Simulation summary

At the PBEsol level, intermetallic Mg2CdSc6In3 (C2/m) shows a volume per atom of 22 Å³ per atom.
According to PET-OMAD-S (machine-learned potential), HfZr3H8 (hafnium zirconium hydride) (I4/mmm) has a volume per atom of 9 Å³ per atom.
At the PET-OMat-S (machine-learned potential) level, ZnCuAgSiSe4 (I-4) shows a volume per atom of 23 Å³ per atom.
According to HSE06+D3, SrSiAs2 (I-42d) has a volume per atom of 24 Å³ per atom.
According to r²SCAN+rVV10, Ti2O7S (Cccm) has a volume per atom of 13 Å³ per atom.
At the r2SCAN level, CaMg5P4 (calcium magnesium phosphide) (P-3m1) shows a volume per atom of 20 Å³ per atom.
According to r2SCAN, Ho3Cu4Sn4 (Immm) has a volume per atom of 20 Å³ per atom.
At the r2SCAN level, SrRu3O9 (strontium ruthenium oxide) (P6/mmm) shows a volume per atom of 13 Å³ per atom.